Formula, Space group, System, Theory, Result, expt.
cubic Rb₂ScAgCl₆, "Fm3̄m, cubic", -, CHGNet 0.3.0 (machine-learned potential), lowest zone-center optical phonon frequency (negative if imaginary) -35.77 cm^-1, -
NiAs-type MgTe, P63/mmc, "Be substituting for Mg, 12.5% Be", HSE06, calculated largest Eg near the Fermi energy 1.678 eV; calculated electronic gap between occupied and empty levels 1.678 eV, undoped MgTe (phase not stated): band gap 3.5 eV (approximate value)
trigonal ordered Sc₀.₅Al₀.₅N, "P3m1, trigonal", "(0001) biaxial strain, ε = -2.4%", r2SCAN, unit cell dimension a 3.226 Å; c-axis length 10.71 Å; ρ 3.438 g cm⁻³; average nearest-neighbour interatomic distance 1.944 Å; shortest bond length from Sc to its first coordination sphere 2.014 Å; maximum first-shell bond length around scandium 2.154 Å, -
rhombohedral Pt₆Ga₈Si, "R3̄, rhombohedral", -, r2SCAN, NN Pt–Si separation 2.51 Å; NN Pt–Ga separation 2.52 Å, -